First-principles data

- Na2AgAuPb2Se4 (P-1): HSE06 hybrid DFT unit cell volume 280.5 Å³, number of formula units Z 1, volume per atom 28.05 Å³
- Fe$_{5}$IrSi$_{2}$ (iron iridium silicide) (No. 115): r2SCAN meta-GGA (remark: doubtful) unit cell volume (Z = 1) 93.53 Å³
- YSc$_{5}$AlN$_{7}$ (yttrium scandium aluminum nitride) (No. 160): DFT (PBEsol) unit cell volume (hexagonal axes) 470.9 Å³, number of atoms in the cell 42
- CaFe$_{2}$O$_{2}$Se$_{2}$ (No. 14): r2SCAN meta-GGA unit cell volume 273.1 Å³, number of atoms in the cell 14, volume per atom 19.51 Å³
- NiFe$_{2}$TcO$_{6}$ (nickel iron technetium oxide) (No. 155): r²SCAN+U unit cell volume (hexagonal axes) 619.2 Å³, number of formula units Z 6, volume per atom 10.32 Å³
- Y6Ge17 (P63/mcm): r2SCAN meta-GGA unit cell volume (46 atoms) 1018 Å³
- intermetallic Ti$_{3}$Nb$_{3}$Pd$_{2}$ (No. 155): r2SCAN meta-GGA unit cell volume (hexagonal axes) 398.3 Å³, number of atoms in the cell 24, volume per atom 16.60 Å³
- AlAsO$_{4}$ (aluminum orthoarsenate) (No. 82): r²SCAN+rVV10 unit cell volume 188.9 Å³, number of formula units Z 2, volume per atom 15.74 Å³
- Zn$_{3}$SnS$_{4}$ (zinc tin sulfide) (No. 221): PET-MAD-S 1.6 (machine-learned potential) unit cell volume 145.0 Å³, number of atoms in the cell 8
- BO$_{4}$Pa (No. 2): r²SCAN+rVV10 unit cell volume 535.0 Å³, number of atoms in the cell 36, volume per atom 14.86 Å³
- CIY (No. 12): r²SCAN+rVV10 unit cell volume (Z = 4) 295.4 Å³, volume per atom 24.62 Å³
- intermetallic TaRuCoZn (No. 216): DFT (PBEsol) unit cell volume 214.5 Å³, number of atoms in the cell 16